Sr2Ag4ZnGa3 [P-4m2] / r²SCAN / mean Bader charge (Sr) 1.42 e / mean Bader charge (Ag) -0.65 e / mean Bader charge (Zn) 0.04 e / mean Bader charge (Ga) -0.09 e
NiSc$_6$Te$_2$(11-20) surface [P-62m], Sc termination above 2 Sc and, on the other side, Sc termination above 2 Sc and NiTe$_2$ / r²SCAN / mean surface energy 1.03 J/m² / mean tensile surface stress averaged over directions 0.1 N/m
ZrHfSi$_2$ [Amm2] / r²SCAN / quadrupole coupling size (Zr) 7.28 MHz / highest NQR line (Zr) 2.18 MHz
Ca2Pd5P2 [P4/mmm] / r²SCAN / volume 16.7 Å³ per atom